First-principles data

DFT-r2SCAN run on Mg2 Pb2 Se5 Sn1 [I4/mmm, tetragonal] finished: volume of the unit cell = 519.3 Å³, number of formula units Z = 2, volume per atom = 25.97 Å³
DFT-r2SCAN run on Sc6Co2As [Immm] finished: volume of the unit cell (36 atoms) = 694.8 Å³
GFN1-xTB (tight binding) run on C2 Ti1 V1 [P4/mmm, tetragonal] finished: volume of the unit cell (Z = 1) = 36.03 Å³
rMS-RPBEl run on Ag3 Cu1 [Pm-3m, cubic] finished: volume of the unit cell (Z = 1) = 63.52 Å³, volume per atom = 15.88 Å³
DFT-r2SCAN run on Co5 Ni1 Ti4 [P4/mmm, tetragonal] (remark: doubtful) finished: volume of the unit cell = 128.6 Å³, number of formula units Z = 1
HSEsol run on Hf3 O2 Sn1 [C2/m, monoclinic] finished: volume of the unit cell (Z = 4) = 370.7 Å³
DFT-PBE run on In2 Mg1 O6 Si1 [P-6m2, hexagonal] finished: volume of the unit cell = 118.1 Å³, number of formula units Z = 1, volume per atom = 11.81 Å³
DFT-r2SCAN run on Eu2 Mo1 S12 Ta4 W1 [Amm2, orthorhombic] finished: volume of the unit cell (40 atoms) = 840.0 Å³
DFT (LDA) run on AgInTe2 [I-42d] finished: volume of the unit cell (16 atoms) = 512.2 Å³, volume per atom = 32.01 Å³
DFT-PBE run on orthorhombic barium bromide finished: volume of the unit cell (Z = 4) = 425.6 Å³
r2SCAN+U run on Fe4 Mo1 O15 Sr5 [C2/m, monoclinic] finished: volume of the unit cell (50 atoms) = 595.5 Å³
GFN1-xTB (tight binding) run on Mo1 S2 Se2 W1 [P-6m2, hexagonal] (remark: doubtful: it relaxed to a cell whose proportions differ from the given one's by over 8%) finished: volume of the unit cell = 109.0 Å³, number of atoms in the cell = 6